Computed values

Calculations on orthorhombic iridium monoboride (IrB) (Pnma) with DFT (r2SCAN) (remark: doubtful) yield a unit cell volume of 92.11 Å³ and a number of formula units Z of 4.
With DFT (r2SCAN), we obtain for monoclinic Pt₃Ti₇ (C2/m) a unit cell volume (20 atoms) of 321.8 Å³.
Calculations on monoclinic GeHf₂O₆ (C2/m) with r²SCAN+U yield a cell volume V (18 atoms) of 191.0 Å³.
With r²SCAN+rVV10, we obtain for Cs3Ho2Cl9 (R-3c) a cell volume (hexagonal axes, 84 atoms) of 2598 Å³.